DFT results

formula & space group & theory & result \\
\hline
tetragonal AsAu$_{4}$Ge$_{3}$Sr$_{2}$ & P$\bar{4}$m2 & r2SCAN & energy above the convex hull 75 meV/atom; cohesive energy 3.70 eV per atom; total DOS at the Fermi energy 0.39 per eV per atom; band-structure Sommerfeld coefficient γ$_{band}$ 9.1 mJ/(mol K²); ρ 9.60 g/cm^3; formation energy with SOC -0.538 eV per atom \\
orthorhombic In$_{3}$Pt & Cmcm & r2SCAN & energy above the convex hull 51 meV/atom; cohesive energy 3.63 eV per atom; total DOS at the Fermi energy 0.24 per eV per atom; band-structure Sommerfeld coefficient γ$_{band}$ 2.28 mJ/(mol K²); ρ 10.39 g/cm^3; formation energy with SOC -0.395 eV per atom \\
tetragonal Br$_{2}$Cl$_{4}$Cs$_{2}$Rh & I4/mmm & r²SCAN+rVV10 & energy above the convex hull 25 meV/atom; cohesive energy 3.18 eV per atom; total DOS at the Fermi energy 0.64 per eV per atom; band-structure Sommerfeld coefficient γ$_{band}$ 13.59 mJ/(mol K²); ρ 4.19 g/cm^3 \\
orthorhombic Bi$_{5}$La$_{3}$Rh$_{6}$ & Pmmn & r2SCAN & energy above the convex hull 23 meV/atom; cohesive energy 4.60 eV per atom; total DOS at the Fermi energy 0.56 per eV per atom; band-structure Sommerfeld coefficient γ$_{band}$ 18.6 mJ/(mol K²); ρ 10.66 g/cm^3; formation energy with SOC -0.570 eV per atom \\
orthorhombic Al$_{2}$BiCa$_{6}$ & Immm & r2SCAN & energy above the convex hull 77 meV/atom; cohesive energy 2.82 eV per atom; total DOS at the Fermi energy 0.63 per eV per atom; band-structure Sommerfeld coefficient γ$_{band}$ 13.41 mJ/(mol K²); ρ 2.85 g/cm^3; formation energy with SOC -0.368 eV per atom \\
orthorhombic CaMgP$_{2}$Sr & Cmc2$_{1}$ & r²SCAN+rVV10 & lattice vibrational entropy at 50 K 12.0 J/(mol K); lattice vibrational entropy at 100 K 43.0 J/(mol K); lattice vibrational entropy at 200 K 103.5 J/(mol K); lattice vibrational entropy at 298 K 147.0 J/(mol K); lattice vibrational entropy at 600 K 230.0 J/(mol K); lattice vibrational entropy at 1000 K 292.5 J/(mol K) \\
monoclinic As$_{4}$Ca$_{3}$Ga$_{3}$ & P2/m & PET-MAD, harmonic, on a structure that the potential relaxed and DFT didn't & edge ratio ν$_{high}$/ν$_{low}$ of the lowest-lying vibrational band gap predicted by an ML potential (1 for a gapless spectrum) 1; E$_{ZP}$ (ML potential) 29.1 meV/atom; vibrational entropy at 298 K from a machine-learning potential 348 J/(mol K) \\
orthorhombic BaGa$_{2}$Se$_{2}$Te$_{2}$ & Cccm & r²SCAN+rVV10 & C$_{v}$(50 K) 79.1 J/(mol K); C$_{v}$(100 K) 130.2 J/(mol K); C$_{v}$(200 K) 160.3 J/(mol K); C$_{v}$(298 K) 168.0 J/(mol K); C$_{v}$(600 K) 172.9 J/(mol K); C$_{v}$(1000 K) 174.3 J/(mol K) \\
tetragonal ordered Hf$_{0.75}$Ti$_{0.25}$Fe & P4/mmm & PBEsol+DMFT & coefficient of the T-linear term in the electronic heat capacity 2.286 mJ/(mol K²) \\
cubic AuInPd & F$\bar{4}$3m & PBEsol+DMFT & coefficient of the T-linear term in the electronic heat capacity 2.742 mJ/(mol K²) \\
cubic Fe$_{4}$HfPd & F$\bar{4}$3m & PBEsol+DMFT & coefficient of the T-linear term in the electronic heat capacity 181.68 mJ/(mol K²) \\
cubic InMg$_{3}$N & Pm$\bar{3}$m & r2SCAN & energy above the convex hull 99 meV/atom; cohesive energy 2.89 eV per atom; total DOS at the Fermi energy 0.26 per eV per atom; band-structure Sommerfeld coefficient γ$_{band}$ 3.05 mJ/(mol K²); ρ 4.04 g/cm^3 \\